Within r2SCAN+SOC, VMn2As (space group Fm-3m) is found to have a V orbital magnetic moment (spin quantization axis along a) of -0.021 Bohr magnetons and a Mn orbital magnetic moment (spin quantization axis along a) of 0.020 Bohr magnetons.
ZrTi2PdO (space group I4/mcm) was studied in DFT (r2SCAN), where its absolute value of eQV_zz/h at the titanium nucleus equals 10.2 MHz, its highest zero-field quadrupole resonance frequency of the Ti nuclei equals 2.14 MHz, its principal EFG component Vzz at the O site equals 1.34 ×10²¹ V/m², its O quadrupolar asymmetry parameter ηQ equals 0.00, its absolute value of eQV_zz/h at the oxygen nucleus equals 0.831 MHz and its highest zero-field quadrupole resonance frequency of the O nuclei equals 0.249 MHz.
BaSm2PdO5 (space group P4/mbm) was studied in DFT (r2SCAN), where its formation energy from the elements equals -2.92 eV/atom.
Co2Ni5Pd2 (space group C2/m) was studied in DFT (r2SCAN), where its volume magnetization μ0M equals 0.90 T and its spin polarisation at the Fermi level equals -72 %.
Within r2SCAN+rVV10, C5H13KN2O9P2 (space group P-1) is found to have a shear modulus G of 9.9 GPa, a Young's modulus of 26.4 GPa, a Poisson's coefficient ν of 0.34, a crystal density of 1.92 g/cm3, a bulk modulus of 25.7 GPa and a universal anisotropy index A^U of 5.2.
MgPd5Zn4 (space group P4/mmm) was studied in DFT (r2SCAN), where its shear modulus G equals 54.8 GPa, its Young's modulus equals 146 GPa, its Poisson's coefficient ν equals 0.33, its crystal density equals 9.52 g/cm3, its bulk modulus equals 145 GPa and its universal anisotropy index A^U equals 1.4.
A15 Ti3Ir was studied in vdW-DF2, where its spin magnetic moment of Ti equals 0.00 Bohr magnetons.
Within DFT (r2SCAN), La2Ni3IrAs4 (space group P-4m2) is found to have an absolute local spin moment on Ir including SOC of 0.37 Bohr magnetons and a net spin moment μS from a spin-orbit calculation of 1.15 μB per formula unit.
Within r2SCAN+rVV10, KMgSbTe3 (space group P21/m) is found to have an average volume of potassium atoms by Bader partitioning of 23.0 Å³, an average volume of magnesium atoms by Bader partitioning of 7.2 Å³, an average volume of antimony atoms by Bader partitioning of 25.9 Å³ and an average volume of tellurium atoms by Bader partitioning of 50.3 Å³.
FeRuRh2 (space group P4/mmm) was studied in DFT (r2SCAN), where its real part of the dielectric function at 633 nm equals -26 and its ε2 at 633 nm equals 45.
CaRh3Si2 (space group Imma) was studied in DFT (r2SCAN), where its single-crystal elastic constant C11 equals 339 GPa, its single-crystal elastic constant C12 equals 106 GPa, its single-crystal elastic constant C13 equals 120 GPa, its single-crystal elastic constant C22 equals 273 GPa, its single-crystal elastic constant C23 equals 83.9 GPa and its single-crystal elastic constant C33 equals 273 GPa.
Within r2SCAN+SOC, Ca8N4Se (space group F-43m) is found to have a magnitude of the valence-band spin splitting of 0.00 meV and a conduction band spin-splitting energy of 0.00 meV.
Within DFT (r2SCAN), TiNi3Al2 (space group P-3m1) is found to have a shear modulus G of 78.4 GPa, a Young's modulus of 205 GPa, a Poisson's coefficient ν of 0.31, a crystal density of 6.28 g/cm3, a bulk modulus of 179 GPa and a universal anisotropy index A^U of 1.1.
Be3Zn3S4Te2 (space group P3m1) was studied in DFT (PBEsol), where its lowest optical-branch frequency at the BZ center (negative for an imaginary mode) equals 40.50 cm⁻¹, its average high-frequency dielectric constant equals 6.535 and its n_avg (long-wavelength limit, mean over directions) equals 2.556.
V3Cr5 (space group Im-3m) was studied in DFT (LDA) (remark: doubtful: it includes the strain energy of another functional's geometry), where its formation energy from the elements equals -0.08 eV/atom.
Within r2SCAN+rVV10, trigonal GaPO4(0001) covered by trigonal TiSe2(0001) (remark: this method failed a lab check: work of separation) is found to have a work of separation of 0.36 J m⁻².
Fr2AuCl4 (space group P4/mmm) was studied in r2SCAN+rVV10, where its energy above the convex hull equals 83 meV/atom, its crystal density equals 4.78 g/cm3 and its formation energy per atom including spin-orbit coupling equals -1.492 eV/atom.
Within SevenNet-l3i5 (machine-learned potential), Y2Pd2Co (space group Immm) (at p = 15 GPa) is found to have a volume per atom of 17.9 Å^3/atom.
Ti4NbS8 (space group R-3m) was studied in DFT (r2SCAN), where its shear modulus G equals 56.8 GPa, its Young's modulus equals 139 GPa, its Poisson's coefficient ν equals 0.23, its crystal density equals 3.82 g/cm3, its bulk modulus equals 85.1 GPa and its universal anisotropy index A^U equals 0.30.
Pd3Te8 (space group R-3) was studied in Eliashberg theory (on r2SCAN's linear response, with PBEsol's spin-orbit correction), where its ξ0 (clean limit, r2SCAN + any SOC correction) equals 237 nm, its λ × mean-squared phonon energy from r2SCAN (SOC correction included, if any) equals 80 meV² and its α²F-weighted log-average phonon energy from r2SCAN, including any correction for SOC equals 9.6 meV.
Sb2WO6 (space group C2/m) was studied in DFT (PBEsol), where its average first-shell bond length around the Sb site equals 2.451 Å.
Ag2Sn3Br8 (space group C2/m) was studied in r2SCAN+rVV10, where its energy above the convex hull equals 51 meV/atom, its cohesive energy per atom equals 2.86 eV/atom, its crystal density equals 4.86 g/cm3 and its formation energy per atom including spin-orbit coupling equals -0.649 eV/atom.
CaPd4Ga2Al (space group R-3m) was studied in DFT (r2SCAN), where its volume per atom equals 16.9 Å^3/atom.
Within hybrid DFT (HSE06), N substituting for O neighboring In substituting for Zn in wurtzite ZnO is found to have a defect magnetic moment μ in the q = +1 state of 1 Bohr magnetons and a defect magnetic moment μ in the q = 0 state of 0 Bohr magnetons.